Crystal  Space group  System  Functional  Remark  Result
PdSeO3  -  P substituting for O (3-fold site) in a sheet, 1 in 18  r2SCAN  -  total spin magnetic moment of the cell 1 μB; maximum atom-resolved spin moment 0.163 μB
ilmenite-type zinc metagermanate  R-3, rhombohedral  point defect Fe_Zn, 1 in 8  LDA  -  total spin magnetic moment of the cell 4.074 μB; maximum atom-resolved spin moment 3.556 μB
In4AlN5  Cm  neutral In vacancy (site 2 of 4), 30-atom cell  r2SCAN  -  total spin magnetic moment of the cell 3 μB; maximum atom-resolved spin moment 0.704 μB
Ca3SiO  Imma, orthorhombic  point defect Cr_Ca (11-fold site), 1 in 18  r2SCAN  -  total spin magnetic moment of the cell 4.031 μB; maximum atom-resolved spin moment 3.404 μB
sphalerite zinc selenide  -  point defect C_Se, 12.5% C  PBEsol  doubtful  total spin magnetic moment of the cell 0.342 μB; maximum atom-resolved spin moment 0.099 μB
ScGe2TaO8  I-4m2  neutral Ge vacancy (site 1 of 2), 24-atom cell  r²SCAN+rVV10  -  total spin magnetic moment of the cell 4 μB
HfZr3S4Se4  P3, trigonal  point defect Sb_S (next to 1 Hf and 2 Zr), 1 in 12  rVV10  doubtful  total spin magnetic moment of the cell 0.241 μB; maximum atom-resolved spin moment 0.053 μB
LiTaCoAl  F-43m  neutral Ta-on-Li antisite, 32-atom cell  r2SCAN  -  total spin magnetic moment of the cell 2 μB; maximum atom-resolved spin moment 0.637 μB
Ag2InNiF8  P2/m, monoclinic  neutral point defect V_F (next to 1 In), 24-atom cell  HSE06  -  total spin magnetic moment of the cell 3 μB; maximum atom-resolved spin moment 1.767 μB
IrNi6Cu  P4/mmm, tetragonal  point defect Pt_Ni (next to 4 Ir and 8 Ni), 1 in 24  BEEF-vdW  doubtful  total spin magnetic moment of the cell 14.86 μB
Ni5SiSe2  -  neutral point defect Ni_Se in a sheet, 32-atom cell  optB86b-vdW  doubtful: the moment doesn't fit the electron count, so bands are partly filled on this k-mesh  total spin magnetic moment of the cell 0.915 μB; maximum atom-resolved spin moment 0.632 μB
Cu6MnWSe8  P-4m2, tetragonal  point defect Bi_Se (next to 3 Cu and 1 Mn), 1 in 16  r2SCAN  -  total spin magnetic moment of the cell 5 μB; maximum atom-resolved spin moment 3.607 μB